First-principles data

* V₂PbO₅ [Pmmn]: r2SCAN+rVV10 calculated band gap 1.2 eV
* Pb₃Cs₅F₁₅ [R3m]: r2SCAN+rVV10 cell volume per atom 20 Å^3/atom
* MnRbF₅ [Immm]: r2SCAN+U ΔEf -2.7 eV/atom
* Hg₂Ir [P4/mmm]: PBEsol (remark: doubtful) Fermi-surface average of vF 7.123 10⁵ m/s
* AlCaF₅ [C2/c]: r2SCAN crystallographic density Dx 3.37 g/cc, cohesive energy 5.40 eV/atom
* ordered W₀.₅Mo₀.₅Se₂ [Pmmn], free-standing 2D crystal, 2 layers: PBE+D3(BJ) cleaving energy 0.6 J/m2
* VNaTeO₆ [P2₁]: HSE06 calculated direct gap Eg^dir 3.18 eV
* MgK₃H₅ [I4/mcm]: a fit to the RPA's screening (on r2SCAN's bands) screening wavenumber 1.16 Å⁻¹